According to HSE, C₁₂H₁₀Cl₂CuN₂O₅ (P1̄, triclinic) has a theoretical band gap of 3.04 eV.
According to evGW0@PBEsol, B₈P₆SbAs (Amm2, orthorhombic) (uniaxial [001] strain of -1.2%) has a theoretical band gap of 1.46 eV.
At the HSE level, Mg₂AlSiSe₄ (P3̄m1, trigonal) shows a theoretical band gap of 1.34 eV.
According to mTASK, Pb₂Hg₂ZnTe₅ (I4̄m2, tetragonal) (using the Cd₂Hg₂ZnTe₅ cell parameters) has a theoretical band gap of 1.13 eV.
According to r²SCAN, Sc₅ZrN₆ (C2/m, monoclinic) has a theoretical band gap of 0.00 eV.
At the HSE level, Ba₃AlP₃ (P2₁/c, monoclinic) shows a theoretical band gap of 1.94 eV.
According to r²SCAN, Sr₇AuTa₃₂O₈₈ (C2, monoclinic) has a theoretical band gap of 0.98 eV.
At the HSE level, C₉H₈INO₂S (P1̄, triclinic) shows a theoretical band gap of 3.58 eV.
According to r2SCAN+rVV10, Rb4InAsCl12 (P4/mmm) has a theoretical band gap of 0.74 eV.
At the HSE level, K₂UTiSe₄ (P2/m, monoclinic) shows a theoretical band gap of 1.15 eV.
At the HISS level, HfZrMoN₃ (P6̄m2, hexagonal) shows a theoretical band gap of 0.00 eV.
According to HSE, MoRuGe₄ (Cm, monoclinic) has a theoretical band gap of 0.00 eV.